| crystal | space group | theory | result |
|---|---|---|---|
| CaAl3NO2F12 | C2/m | r²SCAN+rVV10 | unit cell volume 524.8 Å³; number of formula units Z 2 |
| MoLa2O6 | I-42m | r2SCAN | unit cell volume 298.1 Å³; number of formula units Z 2; volume per atom 16.56 Å³ |
| LaAsO4 | I41/amd | PBEsol | unit cell volume (24 atoms) 361.9 Å³; volume per atom 15.08 Å³ |
| Y4BaLi2Te6 | P3m1 | r2SCAN | unit cell volume (Z = 1) 387.1 Å³ |
| Nb4C3S | P63/mmc | r2SCAN | unit cell volume (Z = 2) 198.6 Å³ |
| GeBi2Se2Te2 | I-4m2 | PET-OMat-S (machine-learned potential) | unit cell volume 442.6 Å³; number of formula units Z 2 |
| Ga2Ir3Sr | P6/mmm | PBEsol | unit cell volume (Z = 1) 104.6 Å³ |
| NiIrSi2 | Pmn21 | LDA | unit cell volume (8 atoms) 103.3 Å³; volume per atom 12.91 Å³ |
| Ga6K | Pm-3m | r2SCAN | unit cell volume (7 atoms) 214.1 Å³ |
| RbCsH2I4 | I422 | PET-MAD-S 1.6 (machine-learned potential) | unit cell volume 642.3 Å³; number of formula units Z 2 |
| Fe11Si5 | Pm-3m | MACE-MPA-0 (machine-learned potential) | unit cell volume 175.0 Å³; number of atoms in the cell 16 |
| NiAgK2Br6 | R-3 | r2SCAN | unit cell volume (hexagonal axes, Z = 3) 843.4 Å³; volume per atom 28.11 Å³ |
| OsLa5Se4 | I4/m | HSE06 | unit cell volume (20 atoms) 575.8 Å³ |
| In2B2Al3P7 | R3m | PET-OMat-S+D3(BJ) (machine-learned potential) | unit cell volume (hexagonal axes, Z = 3) 800.6 Å³; volume per atom 19.06 Å³ |
| RhLaTe | P63/mmc | r²SCANh | unit cell volume (6 atoms) 146.5 Å³ |
| InGaAsSb | P3m1 | LDA | unit cell volume 111.0 Å³; number of formula units Z 1; volume per atom 27.75 Å³ |
| Zr2Cs3Cl9 | P63/mmc | r²SCAN+rVV10 | unit cell volume 836.4 Å³; number of atoms in the cell 28 |
| InAgRb2Cl6 double perovskite | - | PBEsol | unit cell volume 1092 Å³; number of atoms in the cell 40; volume per atom 27.30 Å³ |
| V2Ta2CN | Pm | PBEsol | unit cell volume 71.90 Å³; number of formula units Z 1; volume per atom 11.98 Å³ |
| GaZn3La4 | R-3m | r2SCAN | unit cell volume (hexagonal axes, Z = 3) 637.4 Å³ |
| SnSi2O6 | C2/c | rigid-ion Morse (force field) | unit cell volume 440.1 Å³; number of formula units Z 4 |
| zinc-blende Si0.5Ge0.5 | - | PBEsol | unit cell volume 169.9 Å³; number of atoms in the cell 8 |
| lithium metaborate dihydrate (LiH4BO4) | I-4 | r²SCAN+rVV10 | unit cell volume 157.4 Å³; number of atoms in the cell 20 |
| AsPO2F6 | P-1 | r²SCAN+D3(BJ) | unit cell volume (Z = 2) 256.6 Å³ |